Computed values

Hf₃RuGa₃ in No. 63 / r2SCAN / imaginary dielectric function ε_2 (interband only) at 3 eV: 13 / imaginary dielectric function ε_2 (interband only) at 5 eV: 9.8